Cu$_{2}$FeSiSe$_{4}$ [Fmm2] | PBEsol (remark: not the ground state) | volume of the conventional unit cell 654.2 Å³ | number of formula units Z 4
RbI [I4/mcm] | rev-vdW-DF2 | unit cell volume (Z = 8) 1110 Å³
tetragonal PbTiO3 [P4mm] | revPBE | cell volume V (5 atoms) 71.94 Å³
Na$_{2}$LiCu$_{3}$C$_{6}$ [R32] | r²SCAN | unit cell volume (hexagonal axes) 659.2 Å³ | number of atoms in the cell 36